When Pt3Cd3Ga2 [Pmm2] is calculated with PBEsol, the unit-cell volume (8 atoms) is 134.8 Å³.
We ran r²SCAN on orthorhombic Mg2TiO4 [#62] and found that its volume of the conventional unit cell is 312.2 Å³ and its number of atoms in the cell is 28.
We ran r2SCAN+rVV10 on triclinic LaGeO2(PO4) [#2] and found that its cell volume V is 877.7 Å³ and its number of formula units Z is 8.
When cubic PtTaRu2 [#225] is calculated with PET-OMAD-S (machine-learned potential), the unit cell volume (16 atoms) is 237.9 Å³.
When tetragonal LiCu2NbS4 [#82] is calculated with r²SCAN, the volume of the conventional unit cell is 311.2 Å³ and the number of atoms in the cell is 16.
When triclinic HoMn3InSe6 [#1] is calculated with PBE, the volume of the unit cell is 304.5 Å³, the number of atoms in the cell is 11 and the volume per atom is 27.68 Å³.
We ran SOGGA on monoclinic Ti5Pt3Ni2Ge5 [#5] and found that its unit-cell volume is 483.1 Å³, its number of formula units Z is 2 and its volume per atom is 16.10 Å³.
We ran LDA on YNi4B [P6/mmm] and found that its cell volume (Z = 2) is 138.8 Å³ and its volume per atom is 11.57 Å³.
We ran vdW-DF-cx on tetragonal Ca2AlTaO6 [#123] and found that its unit cell volume is 116.0 Å³, its number of formula units Z is 1 and its volume per atom is 11.60 Å³.
When TiSiAs [P4/nmm] is calculated with r²SCAN, the volume of the unit cell is 94.26 Å³ and the number of formula units Z is 2.
We ran r2SCAN+SOC on orthorhombic TaMoB2 [#38] and found that its cell volume V is 85.97 Å³ and its number of formula units Z is 2.
We ran r²SCAN on SrRhPdGa2 [P4/nmm] and found that its unit-cell volume (10 atoms) is 194.2 Å³ and its volume per atom is 19.42 Å³.
When orthorhombic Ga4PAs2Sb [#25] is calculated with PET-OMAD-S (machine-learned potential), the unit cell volume is 186.3 Å³, the number of formula units Z is 1 and the volume per atom is 23.29 Å³.
We ran HSE06+D3(BJ) on rhombohedral Sn2GeSe6 [#148] and found that its volume of the unit cell (hexagonal axes) is 636.1 Å³, its number of formula units Z is 3 and its volume per atom is 23.56 Å³.
We ran r²SCAN on rhombohedral RhPb7 [#148] and found that its unit-cell volume (hexagonal axes) is 697.9 Å³ and its number of formula units Z is 3.
When IrPd3 [Pm-3m] is calculated with revPBE, the volume of the conventional unit cell is 60.84 Å³, the number of atoms in the cell is 4 and the volume per atom is 15.21 Å³.
We ran r²SCAN on tetragonal CaPd2Ge2 [#139] and found that its volume of the conventional unit cell (Z = 2) is 187.6 Å³.
We ran r2SCAN+D4 on C8H8N18O8 [P-1] and found that its unit-cell volume (Z = 1) is 423.0 Å³.
We ran r²SCAN on monoclinic Ru2Ni3 [#12] (remark: doubtful) and found that its unit cell volume is 120.3 Å³ and its number of atoms in the cell is 10.
We ran PBEsol on trigonal RbCaSbI6 [#149] and found that its cell volume V (Z = 1) is 420.8 Å³ and its volume per atom is 46.76 Å³.
When LaRu2B2 [Fddd] is calculated with r²SCAN, the volume of the conventional unit cell is 604.8 Å³ and the number of formula units Z is 8.
We ran PBEsol on tetragonal Rb2NiO2 [#139] and found that its conventional cell volume (Z = 2) is 220.8 Å³.
We ran PBEsol on tetragonal Fe2IrCo2NiGa2 [#115] and found that its volume of the conventional unit cell (Z = 1) is 94.89 Å³.
We ran r²SCAN on orthorhombic SiNiGe [#62] and found that its unit cell volume is 171.6 Å³ and its number of formula units Z is 4.
We ran r²SCAN on rhombohedral In4GaP2Sb3 [#160] and found that its conventional cell volume (hexagonal axes, 30 atoms) is 901.0 Å³.
When PbGeO2 [Cm] is calculated with rev-vdW-DF2, the volume of the unit cell is 281.1 Å³ and the number of formula units Z is 4.
We ran r²SCAN on Fr2YInI6 [Fm-3m] and found that its volume of the unit cell (40 atoms) is 2036 Å³.
When rhombohedral TiNb2Mo4Al [#166] is calculated with PET-OMat-S (machine-learned potential), the cell volume V (hexagonal axes, Z = 3) is 390.4 Å³.
We ran LDA on YScSi2O7 [C2] and found that its cell volume (22 atoms) is 260.3 Å³.
We ran r²SCAN on tetragonal Al2Se5 [#87] and found that its cell volume V (Z = 2) is 353.3 Å³.
We ran WC on Cs2OsO2Br4 [C2/m] and found that its cell volume V is 581.5 Å³ and its number of formula units Z is 2.
When orthorhombic Sr2Sc2Ag2Te3Se3 [#38] is calculated with PET-OMat-S+D3(BJ) (machine-learned potential), the unit cell volume is 615.0 Å³, the number of formula units Z is 2 and the volume per atom is 25.62 Å³.